DFT results

Crystal & Symmetry & System & Method & Result \\
\hline
F$_{2}$Na$_{4}$NiO$_{7}$P$_{2}$ & Imma & - & hybrid DFT (HSE06) & calculated E$_{g}$ 6.04 eV \\
Bi$_{6}$O$_{12}$Ta & R$\bar{3}$ & - & DFT (r2SCAN) & calculated E$_{g}$^SOC 0.00 eV \\
Co$_{5}$ScTi$_{4}$ & P4/mmm & - & DFT (r2SCAN) & saturation magnetization 0.32 T; electron spin polarisation at ε$_{F}$ 65 % \\
VMn3Co4 & I4/mmm & - & DFT (r2SCAN) & local magnetic moment on V -1.07 μ_B; local magnetic moment on Co 1.48 μ_B \\
Li2PtSi3 & P63/mmc & - & DFT (r2SCAN) & N(E$_{F}$) including spin-orbit coupling 0.04 per eV per atom; binding energy per atom relative to free atoms (SOC included) 4.23 eV atom⁻¹ \\
Ba6AsTe2Cl3 & C2/m & - & r2SCAN+rVV10 & V$_{zz}$(As) 2.41 ×10²¹ V/m²; asymmetry parameter of the electric field gradient at As 0.01; magnitude of C$_{Q}$(As) 18.1 MHz; highest NQR transition frequency for As 9.06 MHz; V$_{zz}$(Te) 5.05 ×10²¹ V/m²; asymmetry parameter of the electric field gradient at Te 0.03 \\
AsRhTe & P2$_{1}$3 & at a temperature of 300 K & DFT (r2SCAN) & upper cut-off frequency enclosing 50% of the integrated spectral thermal conductivity κ(ω) 72 cm-1; upper cut-off frequency enclosing 90% of the integrated spectral thermal conductivity κ(ω) 164 cm-1 \\
BNi$_{4}$Pd$_{2}$Sc$_{2}$ & P4/mmm & - & DFT (r2SCAN) & nearest-neighbour Ni–B distance 1.91 angstrom; nearest-neighbour Ni–Pd distance 2.69 angstrom; nearest-neighbour Sc–Ni distance 2.69 angstrom \\